With r2SCAN, we obtain for Ag2SbBS4 (Pmn21, no. 31) a distance to the convex hull of 58 meV atom⁻¹, a cohesive energy per atom of 3.55 eV per atom, a crystallographic density Dx of 4.83 g/cc and a formation energy with SOC of -0.258 eV per atom.
Calculations on LiPuH2F6 (P21/c, no. 14) with r2SCAN yield a distance to the convex hull of 94 meV atom⁻¹, a cohesive energy per atom of 4.38 eV per atom, a crystallographic density Dx of 5.26 g/cc and a formation energy with SOC of -2.884 eV per atom.